Compound  Symmetry  Functional  Result
ZnIrSbO6  P42nm  r²SCAN  effective hole mass parallel to the ab plane 4.6 m_e; c-axis hole effective mass 0.87 m_e
cesium rubidium zirconium oxide CsRbZrO₃  No. 15  r²SCAN  hole effective mass at 15° from [10−1] 1.4 m_e; hole effective mass at 8° from [101] 6.5 m_e; m_h* along b 32 m_e
Li2SrAsH  Cmcm  r²SCAN  c-axis hole effective mass 0.37 m_e; m_h* along a 0.38 m_e; m_h* along b 3.2 m_e
kusachiite (copper bismuth oxide)  -  r²SCAN  effective hole mass parallel to the ab plane 3.4 m_e; c-axis hole effective mass 3.9 m_e
monoclinic Li2SnO3  C2/c  r²SCAN  c-axis hole effective mass 2.0 m_e; m_h* (⊥ bc plane) 3.9 m_e; m_h* along b 4.4 m_e
K₃YAs₂O₆  No. 164  r²SCAN  effective hole mass parallel to the ab plane 1.4 m_e; c-axis hole effective mass 2.0 m_e
Ag₂Al₂GeO₆  No. 12  r²SCAN  valence-band hole effective mass at an angle of 5° to the reciprocal axis a* 1.6 m_e; m_h* along b 2.2 m_e; hole effective mass at 5° from the c axis 4.6 m_e
K2Ga2O(BO3)2  P321  r²SCAN  effective hole mass parallel to the ab plane 4.4 m_e; c-axis hole effective mass 13 m_e
TiP₂Se₆  No. 43  r2SCAN+rVV10  c-axis hole effective mass 1.1 m_e; m_h* along b 2.4 m_e; m_h* along a 2.6 m_e
CsCrGe2Br8  P-3  r2SCAN+U+rVV10  effective hole mass parallel to the ab plane 2.0 m_e; c-axis hole effective mass 2.3 m_e
francium neptunium oxide Fr₂Np₂O₇  No. 12  r²SCAN  m_h* along b 7.5 m_e
Na3Y3(BO3)4  P63mc  r²SCAN  effective hole mass parallel to the ab plane 1.8 m_e; c-axis hole effective mass 4.0 m_e